Crystal & Symmetry & System & Functional & Result \\
\hline
BaSrSn & Pnma & at 300 K & r²SCAN & frequency below which heat is carried (50%) 32 cm-1; frequency below which heat is carried (90%) 79 cm-1 \\
AgZn5C3 & No. 26 & - & r²SCAN & density 6.55 g/cm³; energy above competing phases 35 meV/atom; cohesive energy 3.66 eV/atom; states at Fermi level 0.15 per eV per atom \\
MoO2 & No. 160 & T = 600 K & r2SCAN+U+rVV10 & cubic forces at classical thermal displacements percent of harmonic 14; four phonon percent of heat carrying phonons scattering 4; tunnelling percent of conductivity 0.00 \\
WOF4 & No. 79 & fluorine self-interstitial (F_i) & r2SCAN+rVV10 with HSE06 band edges & transition level above valence band (+2/+1) 1.52 eV; transition level below conduction band (+2/+1) 4.76 eV; transition level above valence band (+1/0) 1.66 eV; transition level below conduction band (+1/0) 4.62 eV; transition level above valence band (0/-1) 3.34 eV; transition level below conduction band (0/-1) 2.94 eV \\